Computed values

Y2CoInC [P4/mmm, No. 123]; r²SCAN; colour CIELAB (L*): 76; colour CIELAB (a*): -1; colour CIELAB (b*): 1; colour CIELAB (C*): 2
Li3ScIn2O6 [C2/m, No. 12]; HSE; calculated band gap: 4.63 eV
CaZn2WN4 [Pmn21]; r²SCAN; rms displacement along one axis at 298 K (Ca): 0.095 Å; rms displacement along one axis at 298 K (Zn): 0.083 Å; rms displacement along one axis at 298 K (W): 0.062 Å; rms displacement along one axis at 298 K (N): 0.084 Å
Sr3Ni4As4 [Immm, No. 71]; r²SCAN; resistivity times mean free path along worst axis: 28.7 ×10⁻¹⁶ Ω m²
LaPtGa2Al4(001) slab [P4/mmm, No. 123], terminated by a half layer of La, with Ga beneath; r²SCAN; surface energy: 1.32 J/m2
Sr2InRuO6 [C2/m, No. 12]; r²SCAN; calculated band gap: 1.34 eV
R-3m Bi2Se3(0001) on Fm-3m KH(110); r2SCAN+rVV10; work of separation: 0.26 J/m²; shortest distance across: 3.14 Å; interface dipole: 1.28 eV
Y2Ag3ZnAl4 [P-4m2]; r²SCAN; absorption of a small sphere in water (400 to 700 nm): 20 μm²/μm³; absorption of a small sphere in water (700 to 1350 nm): 6.3 μm²/μm³